DFT results

At the PBEsol level, In4AlP2Sb3 [C2] (+5.4% shear, axes [001] and [010]) (remark: doubtful: the gap is so narrow that the bands may be inverted) shows a m_e* of 0.03 m0.
According to r2SCAN+rVV10, Cs6HCl2F3 [C2/m] has a m_e* of 0.71 m0.
According to SCAN, Ba2ZrTiO6 [P4/mmm] (remark: doubtful) has a m_e* of 0.74 m0.
At the r²SCAN level, Rb2K2AuICl2 [P2/m] shows a m_e* of 0.62 m0.